First-principles data

r2SCAN+rVV10 predicts that silver hexachlororhenate(IV) [R-3] has an interlayer binding energy without relaxation of the isolated layer of 29.2 meV/Å^2, a repeat distance per layer in the bulk of 5.54 Å and a distance of closest approach between atoms of different layers of 3.19 Å.